| compound | space group | functional | result |
|---|---|---|---|
| OsSe2 | Pa-3 | BLYP | unit cell volume 231.0 Å³; number of formula units Z 4 |
| monoclinic Ta₂Te₂O₁₁ | C2/c | r²SCAN | unit cell volume (60 atoms) 705.6 Å³; volume per atom 11.76 Å³ |